| compound | space group | case | method | result | measured |
|---|---|---|---|---|---|
| CsGa7 | #166 | - | DFT (r2SCAN) | electron phonon coupling lambda 0.59; three lowest branches share of lambda 26 %; superconducting temperature 1.5 K; superconducting temperature anisotropic 1.7 K; superconducting temperature by McMillan's formula 1.7 K; superconducting temperature by Allen and Dynes formula 1.8 K | - |
| SnHfSi2O8 | C2/m | on the lattice of SnGeSi2O8 | DFT (LDA) | theoretical smallest direct gap 3.760 eV | - |
| NbTaCo3Ir | R3m | - | MACE-MPA-0 (machine-learned potential) | lowest optical phonon at the zone centre (negative if imaginary) 47.12 cm⁻¹ | - |
| CdTe2 | #58 | temperature: 600, bands: hse06, carriers: holes, doping: 19 | AMSET without the carriers' screening of phonons (r2SCAN's bands fitted to HSE06's, with spin-orbit coupling) | Seebeck coefficient with 10¹⁹ holes per cm³ at 600 K by AMSET 423 μV/K | - |
| WMoS4 | P-6m2 | Re on Mo's site, in the growth that favours it most | r2SCAN+rVV10 with HSE06 band edges | formation energy with Fermi level at valence band top (charge +1) 0.11 eV; formation energy with Fermi level at valence band top (charge 0) 1.02 eV; formation energy with Fermi level at valence band top (charge -1) 2.48 eV | - |
| RbLaS2 | R3m | - | DFT (r2SCAN) | formation energy -2.17 eV/atom | - |
| AgCNSe | #58 | - | DFT-PBEsol | mean electron effective mass 0.45 m_e | - |
| Gd2HfS5 | #62 | - | r2SCAN shifted to the HSE06 gap | refractive index at long wavelengths 2.79; electronic permittivity 7.81; refractive index at 589 nm 3.04; birefringence at long wavelengths 0.054; birefringence at 589 nm 0.068; onset of direct absorption at 1 per μm 2.44 eV | - |
| Cs2HgF4 | I4/mmm | - | DFT (r2SCAN) | volume 22.4 Å³/atom | - |
| AuInTe2 | #160 | - | LAK | density of states within about 0.2 eV of the Fermi level 0.196 states/eV per atom; mean Fermi velocity 4.146 10⁵ m/s | - |
| SrBiO2Cl | Cmcm | - | DFT (r2SCAN) | electron mass (along c) 0.46 m_e; electron mass (along a) 0.59 m_e; electron mass (along b) 3.3 m_e | - |
| CaS(100)/MgSe(100) heterostructure | - | - | r2SCAN+rVV10 with HSE06 band edges | valence offset (film less substrate) -0.886 eV; conduction offset (film less substrate) -0.0279 eV | - |
| AgNO3 | #167 | - | DFT (r2SCAN) | energy above hull 8 meV/atom; cohesive energy 3.53 eV/atom; density 4.31 g/cm³ | AgNO3 (orthorhombic, Pbca): density = 4.35 g/cm³ |
| La2Cu3AuGe4 | #115 | - | DFT (r2SCAN) | permittivity at 633 nm (ε1) 3.0; permittivity at 633 nm (ε2) 20 | - |
| HfTi5Pd6 | #65 | - | DFT (r2SCAN) | plasma frequency 4.75 eV; rms Fermi velocity 4.15 ×10⁵ m/s; resistivity times mean free path 9.61 ×10⁻¹⁶ Ω m²; lowest plasma frequency 4.23 eV; highest plasma frequency 5.51 eV; resistivity times mean free path along best axis 7.49 ×10⁻¹⁶ Ω m² | - |
| FePtSi2 | P21/m | j: 0.4, double counting: fixed, bands: pbesol, kelvin: 600 | PBEsol+DMFT at 600 K with J = 0.4 eV and a fixed double counting, paramagnetic | paramagnet's gap by DMFT 0.0 eV; mass enhancement by DMFT 1.80; electronic heat capacity coefficient γ by DMFT, per formula unit 18.9 mJ/(mol K²); paramagnet's largest lasting local moment along one axis by DMFT 0.40 μB; largest instantaneous local moment along one axis by DMFT 1.57 μB | - |